DFT results

La4Si3 (I-43d)
functional: r2SCAN
unit-cell volume (28 atoms): 815.1 Å³
volume per atom: 29.11 Å³

PbSnS2 (Pmn21, #31)
functional: rev-vdW-DF2
unit-cell volume (8 atoms): 203.6 Å³
volume per atom: 25.46 Å³

Sc8Si5C (I-4)
functional: PET-OMat-S (machine-learned potential)
unit-cell volume: 522.3 Å³
number of formula units Z: 2

B1 strontium monosulfide
functional: PBE
unit-cell volume (8 atoms): 222.7 Å³

BaCd2P2 (P-3m1, #164)
functional: r2SCAN+rVV10
unit-cell volume: 126.7 Å³
number of formula units Z: 1

Ca6Pd2Bi (Immm, #71)
functional: r2SCAN
unit-cell volume (36 atoms): 1068 Å³
volume per atom: 29.68 Å³

LiPd2Cu (P4/mmm)
functional: r2SCAN
unit-cell volume: 52.32 Å³
number of atoms in the cell: 4

SiC (Ama2)
functional: HSE06
unit-cell volume: 176.3 Å³
number of formula units Z: 8

CsCr5S8 (C2/m, #12)
functional: PBE
unit-cell volume (Z = 2): 538.4 Å³

Cs4Rb2AuO (Cm, #8)
functional: r2SCAN
unit-cell volume: 1052 Å³
number of atoms in the cell: 16

Ca3ZnMnO6 (R-3c, #167)
functional: r2SCAN
unit-cell volume (hexagonal axes, Z = 6): 760.3 Å³

Co2Mn3O8 (P63mc, #186)
functional: BEEF-vdW
remark: not the ground state
unit-cell volume (Z = 2): 260.2 Å³
volume per atom: 10.01 Å³

BeHg3S3Se (R3m)
functional: PBEsol
unit-cell volume (hexagonal axes): 559.1 Å³
number of atoms in the cell: 24

YZrAl (P4/nmm)
functional: OFR2
unit-cell volume: 146.3 Å³
number of formula units Z: 2
volume per atom: 24.38 Å³

AlB2P2Sb (P3m1)
functional: MACE-MPA-0 (machine-learned potential)
unit-cell volume: 101.3 Å³
number of atoms in the cell: 6

MgBr2 (magnesium dibromide) (P-3m1, #164)
functional: r2SCAN+rVV10
unit-cell volume: 79.47 Å³
number of formula units Z: 1

TiAsO3 (Fmm2, #42)
functional: r2SCAN+U+rVV10
unit-cell volume (Z = 8): 498.0 Å³

ordered K1.5Rb1.5H2Cl (C2, #5)
functional: r2SCAN+D4+SOC
unit-cell volume: 671.8 Å³
number of atoms in the cell: 24

MnP-type nickel monosilicide
functional: revTPSS
unit-cell volume (8 atoms): 93.44 Å³

LaNi4Ag (F-43m, #216)
functional: PBEsol
remark: doubtful
unit-cell volume (Z = 4): 344.6 Å³

ideal β-cristobalite silicon(IV) oxide
functional: r2SCAN
unit-cell volume (24 atoms): 405.7 Å³

Ba2CoUO6 (Fm-3m, #225)
functional: PBEsol
unit-cell volume (Z = 4): 565.4 Å³

HfN (hafnium(III) nitride) (P63/mmc, #194)
functional: PET-OMat-S (machine-learned potential)
unit-cell volume (4 atoms): 46.86 Å³

Cs2CdGe3S8 (P212121, #19)
functional: AM05
unit-cell volume (Z = 4): 1758 Å³

SrCa3Ag8 (R3m)
functional: r2SCAN
unit-cell volume (hexagonal axes): 812.5 Å³
number of formula units Z: 3

RuCu3 (Pmmm)
functional: PBE
unit-cell volume (Z = 1): 50.12 Å³

monoclinic gallia
functional: PBE
unit-cell volume (Z = 4): 221.8 Å³

Ta4C3 (Pm-3m, #221)
functional: r2SCAN
unit-cell volume: 86.66 Å³
number of atoms in the cell: 7
volume per atom: 12.38 Å³

Sc4Be3Ge4 (C2/m)
functional: r2SCAN
unit-cell volume: 352.9 Å³
number of atoms in the cell: 22
volume per atom: 16.04 Å³

C4H2N10O7 (Pc)
functional: rVV10
unit-cell volume: 494.9 Å³
number of atoms in the cell: 46
volume per atom: 10.76 Å³

KHgAuSe2 (P2/c, #13)
functional: r2SCAN+rVV10
unit-cell volume: 282.1 Å³
number of formula units Z: 2

Cu3TaSe2S2 (Cmm2)
functional: PET-MAD-S 1.6 (machine-learned potential)
unit-cell volume (16 atoms): 348.2 Å³